| formula | space group | functional | remark | formation energy from the elements [eV per atom] |
|---|---|---|---|---|
| Cu2Cr3GeS8 | R-3m | r²SCAN | - | -0.77 |
| Li4O3H3Cl | No. 11 | r2SCAN+rVV10 | - | -1.75 |
| Pt4Ba2Ge3As | No. 115 | r²SCAN | - | -0.82 |
| Ti2PtNiCu2Al2 | P-4m2 | HSE | doubtful: it includes the strain energy of another functional's geometry | -0.66 |
| Ag3SiI2F6 | No. 12 | r²SCAN | - | -1.86 |
| GeTaS2 | No. 194 | r²SCAN | - | -0.77 |
| SnGaTi4 | No. 187 | PET-MAD-S 1.6 (machine-learned potential) | - | -0.41 |
| PdRh2Si3 | No. 189 | r²SCAN | - | -0.58 |
| InOAt | Pmmn | r2SCAN+rVV10 | - | -1.18 |
| Hf2H4Se3S | No. 8 | r2SCAN+D3(BJ) | - | -0.96 |
| C17H10BrNO4 | No. 4 | r2SCAN+rVV10 | - | -0.07 |
| Ga6Ag2Mg | No. 191 | r²SCAN | - | 0.08 |